DFT results

crystal; symmetry; theory; net magnetic moment [μB per formula unit]
Tl3Sc3Te2Se4; C2/m; r2SCAN meta-GGA; 0.00